Computed values

rev-vdW-DF2 gives a (010)-oriented surface of HfPd6Zn5 (#65) (6.0 Å thick) a mean density of states in a window of roughly ±0.2 eV centred on E_F of 0.624 states/eV per atom.
LDA gives HfMoS6Sn (#156) a mean density of states in a window of roughly ±0.2 eV centred on E_F of 0.211 states/eV per atom.
LDA predicts that CrMnPt6 (P4/mmm) has a mean density of states in a window of roughly ±0.2 eV centred on E_F of 1.204 states/eV per atom, an electron spin polarization in an energy window around E_F of 52.29 % and a highest spin moment of any atom of 3.666 Bohr magnetons.
r2SCAN+rVV10 predicts that NbTiMoS6 (P3m1) (remark: doubtful: the average over energy may be far from the value at the Fermi level itself, and can even change the other way) has a mean density of states in a window of roughly ±0.2 eV centred on E_F of 0.469 states/eV per atom.
OFR2 predicts that Bi2Hf3P2Zr (#156) has a mean density of states in a window of roughly ±0.2 eV centred on E_F of 0.261 states/eV per atom.
SCAN+rVV10 gives MnTa5 (#65) (biaxial ε_∥ = -3%, (001) plane) a mean density of states in a window of roughly ±0.2 eV centred on E_F of 0.946 states/eV per atom.
TPSS predicts that Li5Pd (P-62m) has a mean density of states in a window of roughly ±0.2 eV centred on E_F of 0.338 states/eV per atom.
HSE06 gives the (11-20) surface of CoNi3 (P-6m2) (7.4 Å film) (remark: doubtful: the cells may be in different spin or electronic states, so their differences needn't come from the stated change) a mean density of states in a window of roughly ±0.2 eV centred on E_F of 0.207 states/eV per atom, an electron spin polarization in an energy window around E_F of 12.54 % and a highest spin moment of any atom of 2.207 Bohr magnetons.
HSE06 predicts that AlB2-type zirconium diboride has a mean density of states in a window of roughly ±0.2 eV centred on E_F of 0.081 states/eV per atom.
vdW-DF2 gives NbWCo4 (F-43m) a mean density of states in a window of roughly ±0.2 eV centred on E_F of 1.882 states/eV per atom, an electron spin polarization in an energy window around E_F of -7.70 % and a highest spin moment of any atom of 0.247 Bohr magnetons.
HSE06 predicts that a (11-20)-oriented surface of CSnV2 MAX phase (7.7 Å thick) has a mean density of states in a window of roughly ±0.2 eV centred on E_F of 0.416 states/eV per atom.
HSE06 predicts that a (001) slab of Al8FeRh2 (thickness ≈ 11 Å, indices referred to the ordered cell, In substituted for the outermost Al) has a mean density of states in a window of roughly ±0.2 eV centred on E_F of 0.190 states/eV per atom.
rev-vdW-DF2 gives GaHfNi (#189) (biaxial ε_∥ = +1.5%, (0001) plane) a mean density of states in a window of roughly ±0.2 eV centred on E_F of 0.365 states/eV per atom.
PBEsol predicts that BaPt2Zn2 (#139) (under +2.25% shear between [100] and [001]) has a mean density of states in a window of roughly ±0.2 eV centred on E_F of 0.379 states/eV per atom, a strain-induced change in total energy of 1.167 meV per atom and a shear stress σ_s of 0.802 GPa.
r2SCAN predicts that Cu2FeGa4 (#139) (biaxial ε_∥ = -1%, (100) plane) has a mean density of states in a window of roughly ±0.2 eV centred on E_F of 0.452 states/eV per atom, a strain-induced change in total energy of 2.349 meV per atom and a ⟨σ_∥⟩ (tension positive) of -2.705 GPa.
WC gives Cu3S4Sb (#215) a mean density of states in a window of roughly ±0.2 eV centred on E_F of 0.270 states/eV per atom.
mTASK predicts that In2Te5 (C2/m) has a mean density of states in a window of roughly ±0.2 eV centred on E_F of 0.339 states/eV per atom.
PBEsol gives Mo3Ta3W2 (#47) (biaxial ε_∥ = +1%, (001) plane) a mean density of states in a window of roughly ±0.2 eV centred on E_F of 0.509 states/eV per atom, a strain-induced change in total energy of 4.637 meV per atom and a ⟨σ_∥⟩ (tension positive) of 4.788 GPa.
PBEsol gives Mg2N2Zr (#164) (uniaxial strain ε = -2% along [0001]) a mean density of states in a window of roughly ±0.2 eV centred on E_F of 0.249 states/eV per atom, a strain-induced change in total energy of 3.595 meV per atom and a tension-positive uniaxial stress of -4.312 GPa.
LDA predicts that NbNiCuIn (F-43m) has a mean density of states in a window of roughly ±0.2 eV centred on E_F of 0.551 states/eV per atom and a ⟨v_F⟩ of 3.733 10⁵ m/s.
r2SCAN gives Al2Ni (#65) a mean density of states in a window of roughly ±0.2 eV centred on E_F of 0.369 states/eV per atom.
LDA predicts that Co6N (P-31m) has a mean density of states in a window of roughly ±0.2 eV centred on E_F of 1.276 states/eV per atom, an electron spin polarization in an energy window around E_F of -50.30 % and a highest spin moment of any atom of 1.126 Bohr magnetons.
r2SCAN-L predicts that Bi2Li3Sc (#164) has a mean density of states in a window of roughly ±0.2 eV centred on E_F of 0.150 states/eV per atom.
optPBE-vdW gives a (11-20)-oriented surface of NTaV (#156) (4.5 Å thick) a mean density of states in a window of roughly ±0.2 eV centred on E_F of 0.679 states/eV per atom.
LAK gives C2HfSb2Sc3 (#156) a mean density of states in a window of roughly ±0.2 eV centred on E_F of 0.469 states/eV per atom.
HSE06 predicts that MoSc2W (#99) has a mean density of states in a window of roughly ±0.2 eV centred on E_F of 0.526 states/eV per atom and a ⟨v_F⟩ of 4.324 10⁵ m/s.
PBEsol gives a (10-11)-oriented surface of Bi3Mn2 (#167) (8.5 Å thick) a mean density of states in a window of roughly ±0.2 eV centred on E_F of 0.702 states/eV per atom, an electron spin polarization in an energy window around E_F of -36.00 % and a highest spin moment of any atom of 3.761 Bohr magnetons.
HSE06 gives NbPtCu2 (P4/mmm) a mean density of states in a window of roughly ±0.2 eV centred on E_F of 0.728 states/eV per atom and a ⟨v_F⟩ of 4.417 10⁵ m/s.
WC predicts that IrLaSr2Y (#123) has a mean density of states in a window of roughly ±0.2 eV centred on E_F of 1.033 states/eV per atom.
PBEsol gives Hg3Pt2Sr (#191) a mean density of states in a window of roughly ±0.2 eV centred on E_F of 0.408 states/eV per atom, a polycrystalline shear modulus in the Voigt-Reuss-Hill approximation of 27.03 GPa, a Young's modulus (Voigt–Reuss–Hill average) of 73.99 GPa, a C11 of 106.9 GPa, a C12 of 67.16 GPa and a C13 of 94.13 GPa.
rev-vdW-DF2 gives CoO2Pt (#166) (under +4.5% shear between [1-100] and [11-20]) a mean density of states in a window of roughly ±0.2 eV centred on E_F of 0.202 states/eV per atom, a ⟨v_F⟩ of 5.519 10⁵ m/s, a strain-induced change in total energy of 6.785 meV per atom and a shear stress σ_s of 4.725 GPa.
BEEF-vdW predicts that O4WY (#65) (-3% (001) biaxial strain, out-of-plane dimension fixed) has a mean density of states in a window of roughly ±0.2 eV centred on E_F of 0.422 states/eV per atom, a strain-induced change in total energy of 30.23 meV per atom and a ⟨σ_∥⟩ (tension positive) of -12.37 GPa.